Simulation summary

With r2SCAN+U+rVV10, we obtain for TlFeI<sub>3</sub> in Pnma a sizes of spin moments (with spin-orbit coupling, Fe) of 3.62 μB.
With r²SCAN, we obtain for Cs<sub>2</sub>Pa<sub>3</sub>OsO<sub>12</sub> in R-3m a sizes of spin moments (with spin-orbit coupling, Os) of 0.37 μB and a net spin moment (with spin-orbit coupling) of 0.91 μB per formula unit.
With r2SCAN+U, we obtain for Tl2CoMnCl6 in P-1 a sizes of spin moments (with spin-orbit coupling, Co) of 2.65 μB, a sizes of spin moments (with spin-orbit coupling, Mn) of 4.45 μB and a net spin moment (with spin-orbit coupling) of 2.00 μB per formula unit.
Calculations on ZrVAt<sub>6</sub> in P-31m with r2SCAN+rVV10 yield a sizes of spin moments (with spin-orbit coupling, V) of 2.57 μB.
Calculations on TlFeF3 in Cmmm with r2SCAN+U yield a sizes of spin moments (with spin-orbit coupling, Fe) of 3.49 μB.
Calculations on Fr2LiMoBr6 in Fm-3m with r2SCAN+U+rVV10 yield a sizes of spin moments (with spin-orbit coupling, Mo) of 2.32 μB.
With r²SCAN, we obtain for Tl<sub>2</sub>SrNpF<sub>8</sub> in Pmmm a sizes of spin moments (with spin-orbit coupling, Np) of 2.49 μB and a net spin moment (with spin-orbit coupling) of 2.88 μB per formula unit.
Calculations on Ce<sub>3</sub>Y<sub>2</sub>ThN<sub>6</sub> in C2/m with r²SCAN yield a sizes of spin moments (with spin-orbit coupling, Ce) of 0.62 μB.
Calculations on PuZrB4 in P6/mmm with r²SCAN yield a sizes of spin moments (with spin-orbit coupling, Pu) of 3.92 μB.
With r²SCAN, we obtain for Sc2MnPt9 in P4/mmm a sizes of spin moments (with spin-orbit coupling, Mn) of 4.12 μB and a net spin moment (with spin-orbit coupling) of 4.59 μB per formula unit.
Calculations on Gd<sub>5</sub>Pt<sub>3</sub> in P6<sub>3</sub>/mcm with r²SCAN yield a sizes of spin moments (with spin-orbit coupling, Gd) of 7.17 μB and a net spin moment (with spin-orbit coupling) of 37.74 μB per formula unit.
Calculations on CmI<sub>2</sub>Br in C2/m with r2SCAN+rVV10 yield a sizes of spin moments (with spin-orbit coupling, Cm) of 6.58 μB.
Calculations on Rb<sub>2</sub>LiUBr<sub>6</sub> in Fm-3m with r2SCAN+U yield a sizes of spin moments (with spin-orbit coupling, U) of 2.66 μB and a net spin moment (with spin-orbit coupling) of 2.90 μB per formula unit.
Calculations on ordered Ba<sub>2</sub>CrW<sub>0.5</sub>Mo<sub>0.5</sub>O<sub>6</sub> in R-3m with r2SCAN+U yield a sizes of spin moments (with spin-orbit coupling, Cr) of 2.34 μB and a sizes of spin moments (with spin-orbit coupling, Mo) of 1.07 μB.
Calculations on CoPa<sub>2</sub>SnO<sub>8</sub> in Cmmm with r2SCAN+U yield a sizes of spin moments (with spin-orbit coupling, Co) of 2.61 μB.
With r²SCAN, we obtain for K<sub>2</sub>PuF<sub>7</sub> in C2/c a sizes of spin moments (with spin-orbit coupling, Pu) of 2.54 μB and a net spin moment (with spin-orbit coupling) of 2.84 μB per formula unit.
Calculations on Hf2VFe3 in R-3m with r²SCAN yield a sizes of spin moments (with spin-orbit coupling, Hf) of 0.33 μB, a sizes of spin moments (with spin-orbit coupling, V) of 1.16 μB, a sizes of spin moments (with spin-orbit coupling, Fe) of 2.28 μB and a net spin moment (with spin-orbit coupling) of 3.90 μB per formula unit.
Calculations on HfV<sub>4</sub>B<sub>2</sub> in Cmmm with r²SCAN yield a sizes of spin moments (with spin-orbit coupling, V) of 0.30 μB.
With r²SCAN, we obtain for Ce<sub>2</sub>Re<sub>2</sub>Si<sub>2</sub>C in C2/m a sizes of spin moments (with spin-orbit coupling, Ce) of 0.73 μB.
Calculations on Rb<sub>3</sub>LiPtO<sub>4</sub> in C2/c with r²SCAN yield a sizes of spin moments (with spin-orbit coupling, Pt) of 0.60 μB.
Calculations on SrTaS<sub>3</sub> in Pnma with r²SCAN yield a sizes of spin moments (with spin-orbit coupling, Ta) of 0.20 μB.
Calculations on Rb<sub>4</sub>PtO<sub>4</sub> in I4/m with r²SCAN yield a sizes of spin moments (with spin-orbit coupling, Pt) of 0.58 μB, a sizes of spin moments (with spin-orbit coupling, O) of 0.22 μB and a net spin moment (with spin-orbit coupling) of 1.76 μB per formula unit.
Calculations on K<sub>2</sub>PtNpO<sub>6</sub> in I4/mmm with r²SCAN yield a sizes of spin moments (with spin-orbit coupling, Pt) of 0.32 μB, a sizes of spin moments (with spin-orbit coupling, Np) of 0.26 μB, a sizes of spin moments (with spin-orbit coupling, O) of 0.10 μB and a net spin moment (with spin-orbit coupling) of 0.69 μB per formula unit.
With r2SCAN+U, we obtain for AcMnTeO6 in Cc a sizes of spin moments (with spin-orbit coupling, Mn) of 3.36 μB and a net spin moment (with spin-orbit coupling) of 4.00 μB per formula unit.